{"compound": "orthorhombic CN", "space_group": "Pnnm", "system": "n-type conduction", "method": "r2SCAN+SOC", "thermoelectric power (TEP) at 300 K with doping of 1e+18 per cubic centimetre [μV/K]": -623, "thermoelectric power (TEP) at 300 K with doping of 1e+19 per cubic centimetre [μV/K]": -425, "thermoelectric power (TEP) at 300 K with doping of 1e+20 per cubic centimetre [μV/K]": -229, "thermoelectric power (TEP) at 300 K with doping of 1e+21 per cubic centimetre [μV/K]": -67}
{"compound": "monoclinic BaGe2F6", "space_group": "C2/c", "system": "hole carriers", "method": "r2SCAN+SOC", "thermoelectric power (TEP) at 300 K with doping of 1e+18 per cubic centimetre [μV/K]": 622, "thermoelectric power (TEP) at 300 K with doping of 1e+19 per cubic centimetre [μV/K]": 424, "thermoelectric power (TEP) at 300 K with doping of 1e+20 per cubic centimetre [μV/K]": 231, "thermoelectric power (TEP) at 300 K with doping of 1e+21 per cubic centimetre [μV/K]": 72}
{"compound": "ScInS3", "space_group": "P21/m", "system": "holes", "method": "r2SCAN+SOC", "thermoelectric power (TEP) at 300 K with doping of 1e+18 per cubic centimetre [μV/K]": 505, "thermoelectric power (TEP) at 300 K with doping of 1e+19 per cubic centimetre [μV/K]": 310, "thermoelectric power (TEP) at 300 K with doping of 1e+20 per cubic centimetre [μV/K]": 134, "thermoelectric power (TEP) at 300 K with doping of 1e+21 per cubic centimetre [μV/K]": 41}
{"compound": "filled skutterudite ThFe4P12", "system": "n-type conduction", "method": "r2SCAN+SOC", "remark": "The undoped crystal's own electrons and holes change the coefficient by 10 μV/K or more up to 10¹⁸ per cm³ at 600 K and up to 10¹⁹ at 900 K, and the second set's often at heavier doping and lower temperature too. Those values, of which some even have their sign reversed, hang on the gap, and on giving electrons and holes the same relaxation time. r2SCAN usually makes a gap too narrow. HSE06 gives these bands a gap of 1.05 eV", "thermoelectric power (TEP) at 300 K with doping of 1e+18 per cubic centimetre [μV/K]": -692, "thermoelectric power (TEP) at 300 K with doping of 1e+19 per cubic centimetre [μV/K]": -494, "thermoelectric power (TEP) at 300 K with doping of 1e+20 per cubic centimetre [μV/K]": -300, "thermoelectric power (TEP) at 300 K with doping of 1e+21 per cubic centimetre [μV/K]": -124}
{"compound": "orthorhombic Mg2TaN3 (magnesium tantalum nitride)", "space_group": "Cmc21", "system": "hole carriers", "method": "r2SCAN+SOC", "thermoelectric power (TEP) at 300 K with doping of 1e+18 per cubic centimetre [μV/K]": 695, "thermoelectric power (TEP) at 300 K with doping of 1e+19 per cubic centimetre [μV/K]": 497, "thermoelectric power (TEP) at 300 K with doping of 1e+20 per cubic centimetre [μV/K]": 302, "thermoelectric power (TEP) at 300 K with doping of 1e+21 per cubic centimetre [μV/K]": 126}
{"compound": "K2Zr(BO3)2", "space_group": "R-3m", "system": "holes", "method": "r2SCAN+SOC", "thermoelectric power (TEP) at 300 K with doping of 1e+18 per cubic centimetre [μV/K]": 623, "thermoelectric power (TEP) at 300 K with doping of 1e+19 per cubic centimetre [μV/K]": 426, "thermoelectric power (TEP) at 300 K with doping of 1e+20 per cubic centimetre [μV/K]": 231, "thermoelectric power (TEP) at 300 K with doping of 1e+21 per cubic centimetre [μV/K]": 61}
{"compound": "monoclinic LaNb3O9 (lanthanum niobium oxide)", "space_group": "P21/m", "system": "hole carriers", "method": "HSE06+SOC", "remark": "The holes are so heavy that they may hop rather than move in bands, which the calculation assumes", "thermoelectric power (TEP) at 300 K with doping of 1e+18 per cubic centimetre [μV/K]": 770, "thermoelectric power (TEP) at 300 K with doping of 1e+19 per cubic centimetre [μV/K]": 572, "thermoelectric power (TEP) at 300 K with doping of 1e+20 per cubic centimetre [μV/K]": 373}
{"compound": "orthorhombic SrMg2WN4 (strontium magnesium tungsten nitride)", "space_group": "Pmn21", "system": "n-type conduction", "method": "HSE06+SOC", "thermoelectric power (TEP) at 300 K with doping of 1e+18 per cubic centimetre [μV/K]": -483, "thermoelectric power (TEP) at 300 K with doping of 1e+19 per cubic centimetre [μV/K]": -287, "thermoelectric power (TEP) at 300 K with doping of 1e+20 per cubic centimetre [μV/K]": -113, "thermoelectric power (TEP) at 300 K with doping of 1e+21 per cubic centimetre [μV/K]": -22}
{"compound": "hexagonal LuAuSi (lutetium gold silicide)", "space_group": "P-6m2", "system": "n-type conduction", "method": "r2SCAN+SOC", "remark": "The undoped crystal's own electrons and holes change the coefficient by 10 μV/K or more up to 10²¹ per cm³ at 300 K, up to 10²¹ at 600 K and up to 10²¹ at 900 K, and the second set's often at heavier doping and lower temperature too. Those values hang on the overlap, and on giving electrons and holes the same relaxation time. r2SCAN can close a real gap. HSE06 gives these bands no gap", "thermoelectric power (TEP) at 300 K with doping of 1e+18 per cubic centimetre [μV/K]": -11, "thermoelectric power (TEP) at 300 K with doping of 1e+19 per cubic centimetre [μV/K]": -11, "thermoelectric power (TEP) at 300 K with doping of 1e+20 per cubic centimetre [μV/K]": -12, "thermoelectric power (TEP) at 300 K with doping of 1e+21 per cubic centimetre [μV/K]": -18}
{"compound": "tetragonal MgSnN2 (magnesium tin nitride)", "space_group": "I-42d", "system": "n-type conduction", "method": "HSE06+SOC", "thermoelectric power (TEP) at 300 K with doping of 1e+18 per cubic centimetre [μV/K]": -282, "thermoelectric power (TEP) at 300 K with doping of 1e+19 per cubic centimetre [μV/K]": -112, "thermoelectric power (TEP) at 300 K with doping of 1e+20 per cubic centimetre [μV/K]": -30}
{"compound": "trigonal InGaTeO6", "space_group": "P-31c", "system": "n-type conduction", "method": "HSE06+SOC", "thermoelectric power (TEP) at 300 K with doping of 1e+18 per cubic centimetre [μV/K]": -321, "thermoelectric power (TEP) at 300 K with doping of 1e+19 per cubic centimetre [μV/K]": -142, "thermoelectric power (TEP) at 300 K with doping of 1e+20 per cubic centimetre [μV/K]": -37}
{"compound": "rock salt BaTe", "space_group": "Fm-3m", "system": "n-type conduction", "method": "r2SCAN+SOC", "thermoelectric power (TEP) at 300 K with doping of 1e+18 per cubic centimetre [μV/K]": -488, "thermoelectric power (TEP) at 300 K with doping of 1e+19 per cubic centimetre [μV/K]": -293, "thermoelectric power (TEP) at 300 K with doping of 1e+20 per cubic centimetre [μV/K]": -120, "thermoelectric power (TEP) at 300 K with doping of 1e+21 per cubic centimetre [μV/K]": -30}
{"compound": "orthorhombic ScGeSe3", "space_group": "Cmc21", "system": "n-type conduction", "method": "r2SCAN+SOC", "remark": "The undoped crystal's own electrons and holes change the coefficient by 10 μV/K or more up to 10²¹ per cm³ at 300 K, up to 10²¹ at 600 K and up to 10²¹ at 900 K, and the second set's often at heavier doping and lower temperature too. Those values, of which some even have their sign reversed, hang on the overlap, and on giving electrons and holes the same relaxation time. r2SCAN can close a real gap. HSE06 gives these bands no gap", "thermoelectric power (TEP) at 300 K with doping of 1e+18 per cubic centimetre [μV/K]": 0, "thermoelectric power (TEP) at 300 K with doping of 1e+19 per cubic centimetre [μV/K]": 0, "thermoelectric power (TEP) at 300 K with doping of 1e+20 per cubic centimetre [μV/K]": 0, "thermoelectric power (TEP) at 300 K with doping of 1e+21 per cubic centimetre [μV/K]": 1}
{"compound": "tetragonal Li2CaSiO4", "space_group": "I-42m", "system": "hole carriers", "method": "HSE06+SOC", "thermoelectric power (TEP) at 300 K with doping of 1e+18 per cubic centimetre [μV/K]": 622, "thermoelectric power (TEP) at 300 K with doping of 1e+19 per cubic centimetre [μV/K]": 425, "thermoelectric power (TEP) at 300 K with doping of 1e+20 per cubic centimetre [μV/K]": 238, "thermoelectric power (TEP) at 300 K with doping of 1e+21 per cubic centimetre [μV/K]": 121}
{"compound": "monoclinic ordered MgSiAs1.5P0.5", "space_group": "C2", "system": "n-type conduction", "method": "r2SCAN+SOC", "thermoelectric power (TEP) at 300 K with doping of 1e+18 per cubic centimetre [μV/K]": -360, "thermoelectric power (TEP) at 300 K with doping of 1e+19 per cubic centimetre [μV/K]": -174, "thermoelectric power (TEP) at 300 K with doping of 1e+20 per cubic centimetre [μV/K]": -61}
{"compound": "Ag3InAl2Se6", "space_group": "I-4", "system": "holes", "method": "r2SCAN+SOC", "remark": "The undoped crystal's own electrons and holes change the coefficient by 10 μV/K or more up to 10¹⁸ per cm³ at 900 K, and the second set's often at heavier doping and lower temperature too. Those values hang on the gap, and on giving electrons and holes the same relaxation time. r2SCAN usually makes a gap too narrow. HSE06 gives these bands a gap of 1.75 eV", "thermoelectric power (TEP) at 300 K with doping of 1e+18 per cubic centimetre [μV/K]": 532, "thermoelectric power (TEP) at 300 K with doping of 1e+19 per cubic centimetre [μV/K]": 340, "thermoelectric power (TEP) at 300 K with doping of 1e+20 per cubic centimetre [μV/K]": 179, "thermoelectric power (TEP) at 300 K with doping of 1e+21 per cubic centimetre [μV/K]": 79}
{"compound": "valentinite (Sb2O3)", "system": "n-type conduction", "method": "r2SCAN+SOC", "thermoelectric power (TEP) at 300 K with doping of 1e+18 per cubic centimetre [μV/K]": -481, "thermoelectric power (TEP) at 300 K with doping of 1e+19 per cubic centimetre [μV/K]": -286, "thermoelectric power (TEP) at 300 K with doping of 1e+20 per cubic centimetre [μV/K]": -115, "thermoelectric power (TEP) at 300 K with doping of 1e+21 per cubic centimetre [μV/K]": -31}
{"compound": "tetragonal Hf3Pt4Bi2Sb2 (hafnium platinum bismuth antimonide)", "space_group": "I-42m", "system": "hole carriers", "method": "HSE06+SOC", "thermoelectric power (TEP) at 300 K with doping of 1e+18 per cubic centimetre [μV/K]": 516, "thermoelectric power (TEP) at 300 K with doping of 1e+19 per cubic centimetre [μV/K]": 322, "thermoelectric power (TEP) at 300 K with doping of 1e+20 per cubic centimetre [μV/K]": 151, "thermoelectric power (TEP) at 300 K with doping of 1e+21 per cubic centimetre [μV/K]": 43}
{"compound": "triclinic C3H9Li2NO7S", "space_group": "P-1", "system": "hole carriers", "method": "r2SCAN+SOC", "remark": "The holes are so heavy that they may hop rather than move in bands, which the calculation assumes", "thermoelectric power (TEP) at 300 K with doping of 1e+18 per cubic centimetre [μV/K]": 772, "thermoelectric power (TEP) at 300 K with doping of 1e+19 per cubic centimetre [μV/K]": 574, "thermoelectric power (TEP) at 300 K with doping of 1e+20 per cubic centimetre [μV/K]": 376, "thermoelectric power (TEP) at 300 K with doping of 1e+21 per cubic centimetre [μV/K]": 177}
{"compound": "orthorhombic SrZrF6 (strontium zirconium fluoride)", "space_group": "Cmme", "system": "n-type conduction", "method": "r2SCAN+SOC", "remark": "The electrons are so heavy that they may hop rather than move in bands, which the calculation assumes", "thermoelectric power (TEP) at 300 K with doping of 1e+18 per cubic centimetre [μV/K]": -768, "thermoelectric power (TEP) at 300 K with doping of 1e+19 per cubic centimetre [μV/K]": -569, "thermoelectric power (TEP) at 300 K with doping of 1e+20 per cubic centimetre [μV/K]": -371, "thermoelectric power (TEP) at 300 K with doping of 1e+21 per cubic centimetre [μV/K]": -173}
{"compound": "tetragonal CaZrV2O8 (calcium zirconium vanadium oxide)", "space_group": "I-4m2", "system": "n-type conduction", "method": "HSE06+SOC", "thermoelectric power (TEP) at 300 K with doping of 1e+18 per cubic centimetre [μV/K]": -485, "thermoelectric power (TEP) at 300 K with doping of 1e+19 per cubic centimetre [μV/K]": -290, "thermoelectric power (TEP) at 300 K with doping of 1e+20 per cubic centimetre [μV/K]": -118, "thermoelectric power (TEP) at 300 K with doping of 1e+21 per cubic centimetre [μV/K]": -30}
{"compound": "trigonal CoInTeO6", "space_group": "P312", "system": "hole carriers", "method": "r2SCAN+U+SOC", "thermoelectric power (TEP) at 300 K with doping of 1e+18 per cubic centimetre [μV/K]": 718, "thermoelectric power (TEP) at 300 K with doping of 1e+19 per cubic centimetre [μV/K]": 520, "thermoelectric power (TEP) at 300 K with doping of 1e+20 per cubic centimetre [μV/K]": 325, "thermoelectric power (TEP) at 300 K with doping of 1e+21 per cubic centimetre [μV/K]": 155}
{"compound": "tetragonal K2Na4Be2O5 (potassium sodium beryllium oxide)", "space_group": "P42/mnm", "system": "hole carriers", "method": "r2SCAN+SOC", "remark": "The holes are so heavy that they may hop rather than move in bands, which the calculation assumes", "thermoelectric power (TEP) at 300 K with doping of 1e+18 per cubic centimetre [μV/K]": 806, "thermoelectric power (TEP) at 300 K with doping of 1e+19 per cubic centimetre [μV/K]": 608, "thermoelectric power (TEP) at 300 K with doping of 1e+20 per cubic centimetre [μV/K]": 409, "thermoelectric power (TEP) at 300 K with doping of 1e+21 per cubic centimetre [μV/K]": 205}
{"compound": "orthorhombic BaLaAuTe2Se", "space_group": "Cmcm", "system": "hole carriers", "method": "r2SCAN+SOC", "remark": "The undoped crystal's own electrons and holes change the coefficient by 10 μV/K or more up to 10¹⁸ per cm³ at 900 K, and the second set's often at heavier doping and lower temperature too. Those values hang on the gap, and on giving electrons and holes the same relaxation time. r2SCAN usually makes a gap too narrow. HSE06 gives these bands a gap of 1.31 eV", "thermoelectric power (TEP) at 300 K with doping of 1e+18 per cubic centimetre [μV/K]": 400, "thermoelectric power (TEP) at 300 K with doping of 1e+19 per cubic centimetre [μV/K]": 215, "thermoelectric power (TEP) at 300 K with doping of 1e+20 per cubic centimetre [μV/K]": 92, "thermoelectric power (TEP) at 300 K with doping of 1e+21 per cubic centimetre [μV/K]": 33}